DFT results

Crystal  Space group  Case  expt.  Theory  Result
CdZn2Se3  Cc  -  -  r2SCAN+rVV10  vib. entropy (50 K) 35.4 J/(mol K); vib. entropy (100 K) 90.0 J/(mol K); vib. entropy (200 K) 174.0 J/(mol K); vib. entropy (298 K) 229.8 J/(mol K); vib. entropy (600 K) 331.8 J/(mol K); vib. entropy (1000 K) 407.4 J/(mol K)
Zr3Te  P21/m  -  -  r2SCAN meta-GGA  energy above the ground-state hull 100 meV per atom; atomisation energy per atom 5.31 eV per atom; DOS at the Fermi level 0.78 per eV per atom; γ_band 7.36 mJ/(mol K²); theoretical density 7.10 g cm⁻³; ΔHf (incl. SOC) -0.472 eV per atom
HfMoSn2Se8  C2/m  (010) in-plane biaxial strain of -2.25%  -  PBEsol+DMFT  electronic heat capacity coefficient 37.62 mJ/(mol K²)
claudetite I (arsenic trioxide) (As2O3)  -  -  standard entropy = 113.3 J/(mol K) (clauderite, 298 K)  r2SCAN+rVV10  vib. entropy (50 K) 14.5 J/(mol K); vib. entropy (100 K) 37.0 J/(mol K); vib. entropy (200 K) 78.5 J/(mol K); vib. entropy (298 K) 113.0 J/(mol K); vib. entropy (600 K) 187.0 J/(mol K); vib. entropy (1000 K) 247.5 J/(mol K)
Sc5Al3  P4/mmm  -  -  r2SCAN meta-GGA  energy above the ground-state hull 48 meV per atom; atomisation energy per atom 4.22 eV per atom; DOS at the Fermi level 0.73 per eV per atom; γ_band 13.76 mJ/(mol K²); theoretical density 3.06 g cm⁻³
Ba4Zr3O10  I4/mmm  -  -  r2SCAN meta-GGA  vib. entropy (50 K) 42 J/(mol K); vib. entropy (100 K) 141 J/(mol K); vib. entropy (200 K) 316 J/(mol K); vib. entropy (298 K) 450 J/(mol K); vib. entropy (600 K) 719 J/(mol K); vib. entropy (1000 K) 930 J/(mol K)
BiAsO3  Pna21  -  -  a learned potential, harmonic, on a structure that the potential relaxed and DFT didn't  first phononic band gap edge ratio from a machine-learned interatomic potential (upper/lower, 1 when there is no gap) 1.1; zero-point energy from a machine-learned potential 60.1 meV per atom; vibrational contribution to the entropy at T = 298 K (ML potential) 126.5 J/(mol K)
HoNiBi  F-43m  -  -  r2SCAN meta-GGA  vib. entropy (50 K) 15.0 J/(mol K); vib. entropy (100 K) 46.5 J/(mol K); vib. entropy (200 K) 91.2 J/(mol K); vib. entropy (298 K) 119.7 J/(mol K); vib. entropy (600 K) 171.0 J/(mol K); vib. entropy (1000 K) 209.1 J/(mol K)
La3NiPd3  Imm2  -  -  r2SCAN meta-GGA  energy above the ground-state hull 47 meV per atom; atomisation energy per atom 4.80 eV per atom; DOS at the Fermi level 0.69 per eV per atom; γ_band 11.34 mJ/(mol K²); theoretical density 7.99 g cm⁻³
TiTa4W  C2/m  -  -  r2SCAN meta-GGA  energy above the ground-state hull 42 meV per atom; atomisation energy per atom 7.41 eV per atom; DOS at the Fermi level 1.13 per eV per atom; γ_band 16.02 mJ/(mol K²); theoretical density 15.15 g cm⁻³; ΔHf (incl. SOC) 0.000 eV per atom
CaPdAgIn  F-43m  -  -  r2SCAN meta-GGA  energy above the ground-state hull 89 meV per atom; atomisation energy per atom 3.35 eV per atom; DOS at the Fermi level 0.40 per eV per atom; γ_band 3.76 mJ/(mol K²); theoretical density 7.59 g cm⁻³
TaRuRhZn  F-43m  -  -  r2SCAN meta-GGA  energy above the ground-state hull 0.0 meV per atom; atomisation energy per atom 5.88 eV per atom; DOS at the Fermi level 0.08 per eV per atom; γ_band 0.80 mJ/(mol K²); theoretical density 12.93 g cm⁻³; ΔHf (incl. SOC) -0.588 eV per atom
Sr2MnCrO6  P4/mmm  -  -  r2SCAN+U  energy above the ground-state hull 39 meV per atom; DOS at the Fermi level 0.26 per eV per atom; γ_band 6.0 mJ/(mol K²); theoretical density 5.68 g cm⁻³
WC-type molybdenum phosphide (MoP)  -  -  -  r2SCAN meta-GGA  standard entropy at 298.15 K 41.24 J/(mol K)
Hf3ZrRu4  Pmmm  -  -  r2SCAN meta-GGA  energy above the ground-state hull 2 meV per atom; atomisation energy per atom 7.07 eV per atom; DOS at the Fermi level 0.18 per eV per atom; γ_band 3.44 mJ/(mol K²); theoretical density 12.61 g cm⁻³; ΔHf (incl. SOC) -0.832 eV per atom
YRhP  P213  -  -  r2SCAN meta-GGA  energy above the ground-state hull 17 meV per atom; atomisation energy per atom 5.71 eV per atom; DOS at the Fermi level 0.20 per eV per atom; γ_band 1.41 mJ/(mol K²); theoretical density 6.50 g cm⁻³